Calculated properties

compound	symmetry	theory	remark	result
Fe2Ni3Al5	C2/m	EAM (force field)	-	volume of the unit cell (Z = 2) 268.1 Å³
MgCd2Te3	Cc	DFT-HSE06	-	cell volume (24 atoms) 834.3 Å³; volume per atom 34.76 Å³
ScAlPAs	R3m	DFT-PBEsol	-	unit cell volume (hexagonal axes) 577.4 Å³; number of atoms in the cell 24
chalcopyrite AgGaSe2	I-42d	DFT-r2SCAN	-	volume of the unit cell (16 atoms) 399.1 Å³
Cd2Ga2O5	R3m	DFT-r2SCAN	-	volume of the unit cell (hexagonal axes, Z = 3) 338.0 Å³; volume per atom 12.52 Å³
CaCu5-type YFe5	P6/mmm	DFT-r2SCAN	-	cell volume 89.64 Å³; number of atoms in the cell 6
Pt4AgTi3Cu2	Pmmm	MACE-MPA-0 (machine-learned potential)	-	cell volume V (Z = 1) 152.4 Å³
TmVRh	Pnma	DFT-PBE	-	unit cell volume 224.3 Å³; number of atoms in the cell 12; volume per atom 18.69 Å³
InRu2O6	P321	DFT-r2SCAN	-	volume of the conventional unit cell (27 atoms) 295.9 Å³
CoTiMoS6	P2/m	r2SCAN+rVV10	-	unit cell volume 328.7 Å³; number of formula units Z 2
TiVZn4	F-43m	DFT-PBEsol	not the ground state	volume of the conventional unit cell (24 atoms) 334.4 Å³
Lu2ZnS4	Fd-3m	DFT-HSE06	-	cell volume 1274 Å³; number of formula units Z 8